DFT results

| compound | symmetry | theory | static Kurtz–Perry effective NLO coefficient d_KP [pm/V] | maximum static SHG coefficient for parallel polarizations [pm/V] |
|---|---|---|---|---|
| indium aluminum arsenide (InAl3As4) | I-42m | r²SCAN, static, by perturbation theory | 34.13 | 46.62 |
| NaLuOsH6 | F-43m | r²SCAN, static, by perturbation theory | 14.76 | 20.16 |